Computed values

| compound | space group | method | unit cell volume (Z = 1) [Å³] | volume per atom [Å³] |
|---|---|---|---|---|
| Zr2N2Se | P-3m1, #164 | DFT-r2SCAN | 76.77 | 15.35 |